Simulation summary

PBEsol run on cubic Ba2BiTaO6 [Fm-3m] finished: unit cell volume (Z = 4) = 633.6 Å³
r2SCAN run on Na₇Pd₃Pb₅ [P31m, #157] finished: unit-cell volume = 404.2 Å³, number of formula units Z = 1, volume per atom = 26.95 Å³
MACE-MPA-0 (machine-learned potential) run on Bi₃AlO₆ [Imm2, #44] finished: unit-cell volume (Z = 2) = 300.3 Å³, volume per atom = 15.02 Å³
r2SCAN run on PdFeCu₃Ni₂ [P1, #1] finished: volume of the unit cell (Z = 1) = 82.74 Å³
EAM (force field) run on MoPb2 [P6222] finished: cell volume (Z = 3) = 229.2 Å³
PBE run on Pb₃S₂Se [P-3m1, #164] finished: cell volume V (6 atoms) = 167.7 Å³
r2SCAN run on Zr₅SiBi₃ [P6₃/mcm, #193] finished: volume of the unit cell = 398.3 Å³, number of formula units Z = 2
N12 run on Pb₄MgS₅ [R-3m, #166] finished: unit cell volume (hexagonal axes) = 725.9 Å³, number of formula units Z = 3
PBEsol run on uranium diarsenide [P4/nmm, #129] finished: unit cell volume (Z = 2) = 121.0 Å³, volume per atom = 20.16 Å³
PBE run on TaRu₁₁ [R32, #155] finished: unit-cell volume (hexagonal axes) = 507.1 Å³, number of formula units Z = 3
PBEsol run on CoIr₂Ni₅Si₈ [Pm, #6] finished: unit cell volume (16 atoms) = 198.7 Å³
r2SCAN run on ScBO3 [C2/c] finished: conventional cell volume (60 atoms) = 568.8 Å³
r2SCAN run on NaBaSbS3 [P21/c] finished: cell volume V (24 atoms) = 662.2 Å³
r2SCAN+rVV10 run on Ba2IrNi [R3m] finished: conventional cell volume (hexagonal axes) = 396.4 Å³, number of formula units Z = 3
PET-OMAD-S (machine-learned potential) run on LaScAg2Cd2Sb4 [P3m1] finished: volume of the conventional unit cell (Z = 2) = 517.3 Å³
r2SCAN run on Pb₂IrO₆ [P4₂/mnm, #136] finished: volume of the conventional unit cell = 236.3 Å³, number of atoms in the cell = 18